Calculated properties

[r2SCAN meta-GGA] Y2ScInS6 in R3, rhombohedral: bulk modulus K = 78 GPa
[rVV10] C8H7Cl4N2O2 in P21/m, at 1.5 GPa: softest optical mode frequency at q = 0 (negative if unstable) = 38.61 cm⁻¹
[r2SCAN meta-GGA] Y2Ni4InSn3 in P-4m2, tetragonal: spectral position of the reflectivity minimum = 420 nm, reflectance R(λ_dip) = 38 %
[r2SCAN meta-GGA] Zr8O3N in C2/m, monoclinic: product of resistivity and electron mean free path along the least favourable axis = 33.3 ×10⁻¹⁶ Ω m²
[r2SCAN meta-GGA] Ba2Ni5Ge4 in C2/m, monoclinic: C11 = 145 GPa, C12 = 6.9 GPa, C13 = 53.6 GPa, C22 = 136 GPa, C23 = 61.9 GPa, C33 = 102 GPa
[r2SCAN meta-GGA] YZnAl in P63/mmc, hexagonal: heat of formation = -0.5 eV atom⁻¹
[r2SCAN+rVV10 with HSE06 band edges] Ga7AlSb8 in F-43m, cubic, Sb-on-Ga antisite defect, site 4a at 0 0 0 (remark: further charges may be stable): 300 K emission peak width (FWHM) for capture of a CBM electron by the +2 charge state = 0.18 eV
[r2SCAN meta-GGA] CoZr3S6 in R-3: EFG tensor eigenvalue V_zz for Co = 1.70 ×10²¹ V/m², η_Q(Co) = 0.00, modulus of the cobalt nuclear quadrupole coupling e²Qq/h = 17.3 MHz, highest ν_NQR(Co) = 3.70 MHz, EFG tensor eigenvalue V_zz for S = 3.01 ×10²¹ V/m², η_Q(S) = 0.49
[r2SCAN meta-GGA] Fe2MnGa in F-43m, cubic: Fe-3d N(E_F) per eV per Fe atom = 0.37, Mn-3d N(E_F) per eV per Mn atom = 0.31, Ga-4s N(E_F) per eV per Ga atom = 0.041, Ga-4p N(E_F) per eV per Ga atom = 0.22
[r2SCAN+rVV10] amorphous Ta70Zr30 oxide (remark: a learned potential made the glass): clamped-ion relative permittivity = 4.48, static permittivity ε_s = 21.2
[r2SCAN meta-GGA] YSc2In in P4/mmm, tetragonal: real permittivity ε′ at 633 nm = -7.2, imaginary part of the dielectric constant at a wavelength of 633 nm = 15
[r2SCAN+rVV10] CuAlI2Br2 in C2, monoclinic: Cu 3d electron count per atom (filled states) = 9.9, occupied Cu 3d band center relative to the valence band maximum = -0.69 eV, Al 3p electron count per atom (filled states) = 1.7, I 5p electron count per atom (filled states) = 5.3, occupied I 5p band center relative to the valence band maximum = -2.60 eV, Br 4p electron count per atom (filled states) = 5.4
[HSE03+SOC] LiSr2AuO4 in P4/mmm: softest optical mode frequency at q = 0 (negative if unstable) = 95.94 cm⁻¹
[r2SCAN meta-GGA] Co3Ta2S8 in Pbam, orthorhombic: cell volume per atom = 19 Å³ per atom
[r2SCAN+U] Ca2BiMnO6 in Cmc21: site-averaged Mn spin moment (incl. induced contributions) = 2 μ_B
[r2SCAN meta-GGA] Gd2Fe3Si5 in P4/mnc, tetragonal: heat of formation = -0.5 eV atom⁻¹
[r2SCAN meta-GGA] Ba6Ag2In in Immm, orthorhombic: C11 = 29.5 GPa, C12 = 9.1 GPa, C13 = 8.9 GPa, C22 = 25.2 GPa, C23 = 8.0 GPa, C33 = 32.1 GPa
[r2SCAN meta-GGA] BaRh3Sn2 in P6/mmm, hexagonal, -3% biaxial strain in the (11-20) plane: theoretical E_gap = 0.0 eV
[HSE06 hybrid DFT] CsMgNpF6 in Imma, orthorhombic: theoretical E_gap = 3.8 eV
[DFT (PBEsol)] Hf2TaZr3N6 in R32: D(E) averaged from about 0.4 eV below to about 0.4 eV above E_F = 0.295 states/eV per atom, G_VRH = 164.5 GPa, E_VRH = 413.7 GPa, stiffness matrix element C11 = 539.4 GPa, stiffness matrix element C12 = 156.9 GPa, stiffness matrix element C13 = 151.0 GPa
[r2SCAN+rVV10] YbRe2O8 in P-3m1, trigonal: EFG tensor eigenvalue V_zz for Re = 13.5 ×10²¹ V/m², η_Q(Re) = 0.00, modulus of the rhenium nuclear quadrupole coupling e²Qq/h = 634 MHz, highest ν_NQR(Re) = 190 MHz
[r2SCAN meta-GGA] Zr2S3 in C2/m, monoclinic: product of resistivity and electron mean free path along the least favourable axis = 24.6 ×10⁻¹⁶ Ω m²
[DFT-LDA] Zn4SeTe3 in R3m, rhombohedral: softest optical mode frequency at q = 0 (negative if unstable) = 35.83 cm⁻¹
[HSE06 hybrid DFT] Ba3CaTe4 in Cmmm, orthorhombic: theoretical E_gap = 2.2 eV
[r2SCAN+rVV10] Sr5CaAs4P2 in Amm2, orthorhombic: average electron effective mass = 0.22 m₀
[r2SCAN+rVV10] VAt2 in P-3m1, trigonal: absolute value of the spin moment μ_S at the V site (SOC included) = 2.73 μ_B
[r2SCAN+rVV10] SnO in Pca21, orthorhombic: C44 = 15.1 GPa, C55 = 32.2 GPa, C66 = 9.7 GPa
[r2SCAN+rVV10 with HSE06 band edges] 3R-MoSe2, Mo self-interstitial: E(3+/2+) - E_VBM = 0.10 eV, E_CBM - E(3+/2+) = 1.31 eV, E(2+/+) - E_VBM = 0.31 eV, E_CBM - E(2+/+) = 1.10 eV, E(+/0) - E_VBM = 0.93 eV, E_CBM - E(+/0) = 0.48 eV
[r2SCAN meta-GGA] CaMg2(SO4)3 in P63/m, hexagonal: Bader partial charge averaged over Ca sites = 1.71 e, Bader partial charge averaged over Mg sites = 1.79 e, Bader partial charge averaged over S sites = 4.14 e, Bader partial charge averaged over O sites = -1.48 e
[r2SCAN+rVV10] Cs2AmCl8 in C2/m, monoclinic: cell volume per atom = 34 Å³ per atom
[r2SCAN+rVV10] LiGaZrCl6 in P-31c: Ga 4s electron count per atom (filled states) = 1.9, occupied Ga 4s band center relative to the valence band maximum = -2.63 eV, Ga 4p electron count per atom (filled states) = 0.8, Zr 4d electron count per atom (filled states) = 2.4, Cl 3p electron count per atom (filled states) = 5.4, occupied Cl 3p band center relative to the valence band maximum = -2.90 eV
[r2SCAN+rVV10 and r2SCAN] AgMg2InTe4 in I-42m, tetragonal: C11 = 52.0 GPa, C12 = 36.5 GPa, C13 = 35.9 GPa, C33 = 50.2 GPa, C44 = 18.3 GPa, C66 = 18.8 GPa